According to r2SCAN+rVV10, a tetragonal CuAlSe2 (110)/cubic SiGe (110) heterostructure (remark: not checked against measurements) has a valence band discontinuity ΔE_v (positive if higher in CuAlSe2) of -0.73 eV. At the r2SCAN level, TiYB4 in Pbam, No. 55 shows an average volume per atom of 11 Å³ per atom. At the r2SCAN level, Co5Y2Sb2 in P4/mmm, No. 123 shows an electronic density of states near the Fermi level (within about 0.2 eV) of 0.497 states/eV per atom, a spin polarisation near the Fermi level of -18.37 % and a largest local spin magnetic moment μ_spin of 1.921 μB. According to r2SCAN, AlRh5Ti2 in Pbam, No. 55 has a formation enthalpy of -0.9 eV/atom. According to r2SCAN, V8NbTa3 in P3m1, No. 156 has an electronic DOS at the Fermi energy of 0.80 per eV per atom. At the r2SCAN level, AuNiBa2N in P4/mmm, No. 123 shows a barium electric field gradient (V_zz) of -24.5 ×10²¹ V/m², a Ba quadrupolar asymmetry parameter η_Q of 0.61, an absolute value of eQV_zz/h at the barium nucleus of 140 MHz, a Ba NQR frequency ν_NQR (highest line) of 74.1 MHz, a nickel electric field gradient (V_zz) of -1.76 ×10²¹ V/m² and a Ni quadrupolar asymmetry parameter η_Q of 0.00. At the SOGGA11 level, MoZr2Mg in P4/mmm, No. 123 (+2.25% uniaxial strain along [001]) (remark: doubtful: it relaxed to a cell whose proportions differ from the given one's by over 8%) shows an average volume per atom of 22 Å³ per atom. According to r2SCAN, InPt3Pd in Pnma, No. 62 has a DOS(E_F) (with SOC) of 0.84 per eV per atom. At the r2SCAN level, La3GaGe in Pmmn shows a calculated energy band gap of 0.0 eV. According to LDA, Cd4SnSe5 in I-4, No. 82 (remark: doubtful: it includes the strain energy of another functional's geometry) has a formation enthalpy of -0.4 eV/atom. According to HSE06, GaNa2RbO3 in Cmcm, No. 63 has a calculated energy band gap of 4.3 eV. At the r2SCAN level, VFe3Se4 in P-4, No. 81 (at 600 K) shows a lattice contribution to the thermal conductivity parallel to a of 2.5 W/(m K), a b-direction phonon thermal conductivity k_ph of 2.5 W/(m K) and a κ_L along c of 2.6 W/(m K). At the EAM (force field) level, CoFeTa4 in I422, No. 97 shows a lowest ω_opt(Γ) (< 0 if imaginary) of 71.09 cm^-1. At the HSEsol level, tetragonal MoSrO4 shows a calculated energy band gap of 5.4 eV. According to r2SCAN with HSE06 band edges, a F_Se center in RhBiSe in P213, No. 198 (remark: further charges may be stable) has a donor level (+/0) above E_v of 0.68 eV and a donor level (+/0) below E_c of 0.02 eV. According to r2SCAN+rVV10, TlAsO2 in Cc has a m*_e (∥ layers) of 0.54 m_0, a m*_DOS (electrons) of 0.90 m_0, an effective density of states in the conduction band at 300 K of 2.1e+19 per cm³, an energy distance from the lowest conduction band to the next of 0.83 eV, a hole eff. mass of 2.9 m_0 and a m_h* (∥ layers) of 3.0 m_0. According to r2SCAN, CrB in Pnma, No. 62 has a N_3d(E_F) of Cr in states/(eV·Cr atom) of 1.59 and a N_2p(E_F) of B in states/(eV·B atom) of 0.11. According to r2SCAN, InPtPdZr in F-43m, No. 216 has a Zr 4d orbital occupancy per atom of 2.9, a zirconium 4d band centre (filled states only, Fermi level at zero) of -3.03 eV, a Pd 4d orbital occupancy per atom of 9.3, a palladium 4d band centre (filled states only, Fermi level at zero) of -3.43 eV, a Pt 5d orbital occupancy per atom of 8.9 and a platinum 5d band centre (filled states only, Fermi level at zero) of -3.76 eV. At the r2SCAN+rVV10 level, Mo2WMgSe6 in Imm2, No. 44 shows a crystallographic density D_x of 7.13 g/cm^3, an energy relative to competing phases of 152 meV/atom and a cohesive energy per atom of 4.53 eV/atom. At the r2SCAN level, Mn2WV6 in C2/m, No. 12 (remark: metallic, and in good metals electrons carry most of the heat) shows a ratio of bulk to shear moduli (K/G) of 3.22, a longitudinal acoustic velocity of 6.18 km s⁻¹, a transverse acoustic velocity of 2.90 km s⁻¹, a mean sound speed of 3.26 km s⁻¹, a T_D of 415 K and a minimum phonon thermal conductivity of 1.2 W/(m K). At the r2SCAN level, SnGaRhRu in F-43m, No. 216 shows a formation enthalpy of -0.4 eV/atom. According to r2SCAN shifted to the HSE06 gap + spin-orbit coupling, Be2CsSbBr8 in R-3, No. 148 has a static refractive index n(0) of 2.09, an ε_inf of 4.35, a RI at 589 nm of 2.21, a birefringence Δn at long wavelengths of 0.021, a Δn(589 nm) of 0.030 and a V-number of 10. At the r2SCAN level, AlNi4Zr in F-43m, No. 216 shows an interband ε_2 at 0.5 eV of 139, an interband ε_2 at 0.75 eV of 55, an interband ε_2 at 1 eV of 36, an interband ε_2 at 1.25 eV of 37, an interband ε_2 at 1.5 eV of 33 and an interband ε_2 at 2 eV of 17. At the r2SCAN level, Al2Eu in Fd-3m, No. 227 shows an average net Bader charge per Eu atom of 1.07 e and an average net Bader charge per Al atom of -0.53 e. At the r2SCAN+rVV10 level, C8H4Cl2N2 in C2/c, No. 15 shows a C–H nearest-neighbor distance of 1.08 Å, a C–N nearest-neighbor distance of 1.29 Å and a C–Cl nearest-neighbor distance of 1.73 Å. According to r2SCAN, ZnMg5 (100) in P4/mmm, No. 123 (a half-occupied layer of Mg2Zn termination above 3 Mg) has a change in distance of the outermost Mg atoms from the slab midplane on relaxation of -0.11 Å and a change in distance of the outermost Zn atoms from the slab midplane on relaxation of -0.37 Å. According to r2SCAN, Ca5Ge2S in Cmcm, No. 63 has an average volume per atom of 27 Å³ per atom. According to r2SCAN+rVV10, I-42d CuInSe2(101) on I-42d CdSnP2(101), fit 2 has a W_sep of 0.99 J/m^2, a smallest atom-to-atom distance between the two slabs of 2.18 Å and an interfacial dipole of 0.17 eV. According to r2SCAN+rVV10, Ga2ZnTeSe3 in P1, No. 1 (at 600 K) has a lattice contribution to the thermal conductivity parallel to a of 3.3 W/(m K), a b-direction phonon thermal conductivity k_ph of 3.2 W/(m K) and a κ_L along c of 4.0 W/(m K). At the r2SCAN level, In6Sr3Ba2 in P-6m2, No. 187 shows a C11 of 52.6 GPa, a C12 of 20.1 GPa, a C13 of 16.8 GPa, a C33 of 60.4 GPa and a C44 of 12.2 GPa. According to HSE06, orthorhombic SnZnN2 in Pna21, No. 33 has a calculated minimum vertical gap between the valence and conduction bands of 1.34 eV. According to r2SCAN+rVV10, MnP-type PdGe in Pnma, No. 62 has an ω_p,min over all directions of 4.75 eV, a maximum plasma frequency over all directions of 5.49 eV, a plasma frequency along the a axis of 5.49 eV, an unscreened plasma frequency along b of 5.29 eV, a c-axis plasma energy ħω_p of 4.75 eV and an rms Fermi velocity of 8.20 10⁵ m/s.